Calculated properties

According to MACE-MPA-0 (machine-learned potential), orthorhombic V₂Al₅Zn (space group Cmmm, no. 65) (remark: doubtful: the cell and its end members may not have kept one structure) has a formation energy referenced to the I4/mmm phases of VAl₃ and VZn₃ of -13.24 meV atom⁻¹.

According to r2SCAN+rVV10, a film of Pm3̄m Sr₃SnO(110) on Fm3̄m CsF(110) (remark: this method failed a lab check: work of separation) has a W_sep of 0.713 J m-2.

According to r2SCAN+rVV10, amorphous Sn71Hf29 oxide (remark: a learned potential made the glass) has a k_min(300 K) in the Cahill-Pohl model of 0.92 W/mK, a high-temperature limit of the Cahill-Pohl minimum thermal conductivity of 1.0 W/mK, a longitudinal sound velocity of 4.93 km/s and a shear sound velocity of 2.53 km/s.

At the GGA-PBEsol level, monoclinic ScBiO₃ (space group Cc, no. 9) shows a lattice parameter a of 9.823 Å, a cell length b of 5.781 Å, a unit-cell parameter c of 10.01 Å, a mass density of 7.439 g/cc, a mean distance to the closest neighbouring atom of 2.104 Å and a β (conventional cell) of 108.5 degrees.